Simulation summary

HSE06 fit to orders, Monte Carlo run on monoclinic Fe2VO5 (C2/c, no. 15), transition: Néel finished: Néel temperature by the fit to orders in HSE06 = 281 K